[r2SCAN] intermetallic Nb3Al2 in P4/mbm, (1 1 1) surface: work function Φ = 4.21 eV
[r2SCAN] gadolinium vanadium oxide (Gd2V2O7) in Fd-3m, (3 3 1) surface, top layer 2 O, then O: work function Φ = 3.51 eV
[r2SCAN+rVV10] Bi3Te4 in R-3m, (0001) surface: work function Φ = 4.43 eV
[PBEsol] thulium iron silicide (TmFe2Si2) in I4/mmm, (1 0 0) surface, 3.9 Å film: work function Φ = 4.20 eV
[optPBE-vdW] CaFeCoC2 in I-4m2, (100) surface, 10.2 Å film: work function Φ = 4.41 eV
[mBEEF] Pt3Sn4 in C2/m, (001) surface, 16.2 Å film: work function Φ = 4.65 eV
[r2SCAN] intermetallic YPd2Sn in P6_3/mmc, (10-10) surface, 3.9 Å film: work function Φ = 3.59 eV
[r2SCAN] MnNi4Ga3 in R-3m, (10-11) surface, ending in half a plane of Ga over Ni and Mn: work function Φ = 4.29 eV
[PBEsol] intermetallic Cs7Ag4 in C2/m, (1 1 2) surface: work function Φ = 2.39 eV
[r2SCAN] Na3Mn6Ga2As6Te2 in P-3m1, (10-10) surface: work function Φ = 3.63 eV
[PBEsol] intermetallic NiIn3 in P4_2/mnm, (1 0 0) surface, 13.5 Å film: work function Φ = 4.24 eV
[r2SCAN] intermetallic MnCo2 in Cmcm, (0 0 1) surface, 3.9 Å film (remark: doubtful): work function Φ = 4.75 eV
[r2SCAN+rVV10] scandium carbide (Sc2C) in P-3m1, (10-13) surface: work function Φ = 3.06 eV
[HSE06] intermetallic PtPd4Bi in C2/m, (0 1 0) surface, 8.5 Å film: work function Φ = 4.78 eV
[r2SCAN] tantalum beryllium silicide (Ta2BeSi) in P2_1/m, (1 1 -2) surface: work function Φ = 4.68 eV
[r2SCAN] Ca4MgRh in C2/c, (001) surface, ending in Ca over Ca and MgRh: work function Φ = 2.80 eV